Simulation summary

| Formula | Space group | Method | Volume of the conventional unit cell (24 atoms) [Å³] |
|---|---|---|---|
| Ca$_{3}$Bi$_{3}$As$_{2}$PS$_{3}$ | Cm | PET-MAD-S 1.6 (machine-learned potential) | 618.2 |